Calculated properties

With r2SCAN+rVV10, we obtain for I4/mcm CoSn2(101) on R-3 In6WO12(12-3-1) (remark: this method failed a lab check: work of separation) an ideal work of separation of 1.01 J/m2.

With r2SCAN+rVV10, we obtain for C2H10N2O12S4Zn3 (space group C2/c) a F_vib(50 K) of 162 meV per atom, a F_vib(100 K) of 160 meV per atom, a F_vib(200 K) of 152 meV per atom, a F_vib(298 K) of 138 meV per atom, a F_vib(600 K) of 72 meV per atom and a F_vib(1000 K) of -58 meV per atom.

Calculations on Al3B2N4Sb (space group R3m) with N12 yield a density of states within about 0.2 eV of the Fermi energy of 0.086 states/eV per atom.

With DFT-r2SCAN, we obtain for KCu(CO3)F (space group Pmc2_1) a mean on-site interatomic force constant (IFC) for K of 52 N/m, a mean on-site interatomic force constant (IFC) for Cu of 219 N/m, a mean on-site interatomic force constant (IFC) for C of 886 N/m, a mean on-site interatomic force constant (IFC) for O of 406 N/m and a mean on-site interatomic force constant (IFC) for F of 78 N/m.